{"compound": "Na₂TlSn₂Cl₇", "space_group": "#44", "method": "r2SCAN+rVV10 shifted to the HSE06 gap", "refractive index na at 589 nm": 2.36, "refractive index at 589 nm for light polarized along b": 2.08, "c-axis refractive index at 589 nm": 2.15}
{"compound": "I-42d CuAlTe₂ (110) on a F-43m ZnTe (110) substrate", "method": "r2SCAN+rVV10", "work of separation [J m⁻²]": 0.93, "minimum atom–atom separation across the interface [Å]": 2.55, "interface dipole energy [eV]": 0.15}